Computed values

DFT (r2SCAN) predicts that Ba1 Hg1 Pd1 in P6₃/mmc has a magnetic moment of 0.00 μB per formula unit.

r2SCAN+rVV10 gives Ag2 Cd1 P4 Si2 in I4̄ a magnetic moment of 0.00 μB per formula unit.

DFT (r2SCAN) predicts that AlHf2SbN2 in P63/mmc has a magnetic moment of 0.00 μB per formula unit.

DFT (LDA) gives Ag1 Co2 Hf1 in P4/mmm (remark: another spin order may be lower) a magnetic moment of 0.73 μB per formula unit.